First-principles data

Formula	Space group	Method	Result
AuGaS$_{2}$	#166	r²SCAN	unit cell volume (hexagonal axes) 242.0 Å³; number of formula units Z 3
LiZn2ScSe4	I-42m	GGA-PBEsol	unit cell volume 380.8 Å³; number of atoms in the cell 16
rock-salt rubidium chloride	#225	r2SCAN+D3(BJ)	unit cell volume (8 atoms) 280.9 Å³
Y4HfRh5	P4/mmm	r2SCAN+D3(BJ)	unit cell volume 190.9 Å³; number of formula units Z 1
Nb$_{2}$O$_{3}$Ti	#74	r2SCAN+U	unit cell volume 289.7 Å³; number of formula units Z 4
AuBaP	#194	LDA	unit cell volume 146.6 Å³; number of formula units Z 2
Al$_{5}$Bi$_{2}$PSb$_{2}$	#119	GGA-PBEsol	unit cell volume 565.1 Å³; number of atoms in the cell 20; volume per atom 28.25 Å³
AlAsInN	#25	r²SCAN	unit cell volume 72.96 Å³; number of formula units Z 1